Calculated properties

* Sr5Tl3 (No. 140): r²SCAN+rVV10 unit cell volume (32 atoms) 1231 Å³
* Y3Ge6N11 (No. 100): PET-OMAD-S (machine-learned potential) unit cell volume (40 atoms) 530.5 Å³